Task: estimate the r2SCAN result for hexagonal TmIrSn (#189).
Answer: mean Ir 4f7/2 core-level shift due to screening 0.28 eV